compound  space group  theory  result
Cs2Zn3GeAs4  C222  r2SCAN+rVV10  fraction of incident sunlight absorbed by an opaque specimen 70 %; T_vis of a 10 nm film 54 %; hyperbolic bandwidth 0.00 eV; mean imaginary part of the interband dielectric function from 800 to 2500 nm 0.93
NaLuPd6O8  Pm-3  r²SCAN  fraction of incident sunlight absorbed by an opaque specimen 63 %; T_vis of a 10 nm film 47 %; mean imaginary part of the interband dielectric function from 800 to 2500 nm 9.5
monoclinic AgBiVO5  C2/c, No. 15  r²SCAN  fraction of incident sunlight absorbed by an opaque specimen 76 %; T_vis of a 10 nm film 85 %; hyperbolic bandwidth 1.05 eV; mean imaginary part of the interband dielectric function from 800 to 2500 nm 2.2
RaInSb  Pnma  r2SCAN+rVV10  fraction of incident sunlight absorbed by an opaque specimen 57 %; T_vis of a 10 nm film 26 %; hyperbolic bandwidth 0.00 eV; mean imaginary part of the interband dielectric function from 800 to 2500 nm 9.3
hexagonal SmMgTl  P-62m, No. 189  r²SCAN  fraction of incident sunlight absorbed by an opaque specimen 42 %; T_vis of a 10 nm film 18 %; hyperbolic bandwidth 0.00 eV; mean imaginary part of the interband dielectric function from 800 to 2500 nm 35
monoclinic Ba2ZnGe  P2_1/m, No. 11  r²SCAN  fraction of incident sunlight absorbed by an opaque specimen 56 %; T_vis of a 10 nm film 35 %; hyperbolic bandwidth 0.00 eV; mean imaginary part of the interband dielectric function from 800 to 2500 nm 17
rhombohedral Ba2HfTaS6  R-3m, No. 166  r²SCAN  fraction of incident sunlight absorbed by an opaque specimen 71 %; T_vis of a 10 nm film 53 %; hyperbolic bandwidth 0.00 eV; mean imaginary part of the interband dielectric function from 800 to 2500 nm 6.8